With MACE-MPA-0 (machine-learned potential), we obtain for a neutral H interstitial in Mg4RhCu3 [P4/mmm] (32-atom cell, from the pure elements) a ΔE_f of -0.2 eV.
With r²SCAN, we obtain for Fe2Rh4GaAl [P4/mmm, #123] a resistivity–mean free path product along the worst axis of 18.2 ×10⁻¹⁶ Ω m² and a transport spin polarization of 83 %.
With HSE, we obtain for a Si dopant on an In site paired with a F dopant on an O site in bixbyite indium oxide a μ_spin(q = +2) of 0 μB.
With r²SCAN, we obtain for ZrTaNb14 [Cmmm] a bare Drude plasma energy of 6.71 eV, a minimum principal-axis bare plasma energy ħω_p,min of 6.00 eV, a lowest plasmon energy ħω_pl of 10.45 eV, a −ε_1/ε_2 at 633 nm of 0.24, a fraction of incident sunlight absorbed by an opaque specimen of 30 % and a luminous transmittance of a 10 nm thick film of 25 %.
With r²SCAN, we obtain for NbVW4Mo2 [P-4m2, #115] an optical absorption per unit volume of a small spherical particle in water between 400 and 700 nm of 11 μm²/μm³ and an optical absorption per unit volume of a small spherical particle in water between 700 and 1350 nm of 4.1 μm²/μm³.
Calculations on KBiTeO6 [P312] with r²SCAN yield an O NQCC (absolute value) of 6.91 MHz and a highest zero-field quadrupole resonance frequency of the O nuclei of 1.83 MHz.
Calculations on Li3Y(BO3)2 [P2_1/c, #14] (absolute temperature 600 K) with r²SCAN yield a frequency at 50% cumulative lattice thermal conductivity for 100 nm grains of 69 cm-1 and a frequency at 90% cumulative lattice thermal conductivity for 100 nm grains of 202 cm-1.
Calculations on YMoN3 [Pmc2_1, #26] with r²SCAN yield an E above hull of 34 meV/atom, a cohesive energy per atom of 5.90 eV per atom and a theoretical density of 5.79 g/cm^3.